formula  space group  functional  remark  result
Au3Bi3Te5Se  Cm  PET-OMAD-S (machine-learned potential)  doubtful: the cells may differ in a second way, such as a distortion that only some of them made, so their differences needn't come from the stated change  conventional cell volume 698.0 Å³; number of atoms in the cell 24
AlMo<sub>5</sub>  Cmmm  r²SCAN+SOC  -  conventional cell volume (12 atoms) 185.8 Å³
Pb2BiTaO6  P4/mmm  SevenNet-0 (machine-learned potential)  -  conventional cell volume (10 atoms) 156.9 Å³
GeSiO<sub>4</sub>  P2<sub>1</sub>  DFT (PBEsol)  -  conventional cell volume 176.3 Å³; number of formula units Z 2
Ta2WNi  P4/mmm  DFT (r2SCAN)  -  conventional cell volume 62.47 Å³; number of atoms in the cell 4
PtAu<sub>7</sub>In<sub>2</sub>  Cmmm  DFT (r2SCAN)  -  conventional cell volume (20 atoms) 356.8 Å³; volume per atom 17.84 Å³
Ti<sub>2</sub>TcO<sub>6</sub>  P2<sub>1</sub>/c  r²SCAN+U  -  conventional cell volume (Z = 2) 189.7 Å³
Mn<sub>2</sub>Fe<sub>2</sub>PtNi  Amm2  DFT (r2SCAN)  doubtful: it relaxed to a cell whose proportions differ from the given one's by over 8%  conventional cell volume 160.1 Å³; number of formula units Z 2
Pd<sub>8</sub>Sn<sub>2</sub>As  P4/mmm  DFT-LDA  -  conventional cell volume (Z = 1) 169.2 Å³
bismutocolumbite (BiNbO<sub>4</sub>)  -  r²SCANh  -  conventional cell volume 333.6 Å³; number of formula units Z 4
LaTlSSe  P-6m2  MS-PBEl  -  conventional cell volume 251.2 Å³; number of formula units Z 2
SnSiO<sub>4</sub>  Pnc2  DFT (PBEsol)  -  conventional cell volume 117.6 Å³; number of formula units Z 2; volume per atom 9.803 Å³